{"formula": "Mg2AuTaO6", "sg": "P2_1/m", "case": "gap: HSE06, wavelength: 589, thickness: 500", "xc": "r2SCAN with independent particles and HSE06's gap", "spread of the absorption onset energy E_onset between polarisations [eV]": 0.23, "α(589 nm) [per μm]": 0.00, "maximum theoretical power conversion efficiency (PCE) of a solar absorber layer 500 nm thick [%]": 4.4, "ε∞ (IPA)": 4.87}